Calculated properties

CoScVS4 (cobalt scandium vanadium sulfide) (I-42d) by r²SCAN+rVV10 => magnetic moment per formula unit 1.00 μB
AcAlOsO6 (actinium aluminum osmium oxide) (P312) by r2SCAN => magnetic moment per formula unit 0.00 μB
MnO3 (P2/c) by PBEsol (remark: the magnetic order is undecided) => magnetic moment per formula unit 0.00 μB
KAuBr4 (potassium gold bromide) (P21/c) by r²SCAN+rVV10 => magnetic moment per formula unit 0.00 μB